An atomically thin sheet of WMoS₄ in No. 8 (1-layer-thick film) was studied in HSE12s, where its valence band maximum below the vacuum level equals 6.2 eV. The (101) surface plane of VO(AsO₄) in No. 62 (O-terminated, with V beneath, from the bulk band edges) was studied in r2SCAN, where its valence band maximum below the vacuum level equals 8.6 eV.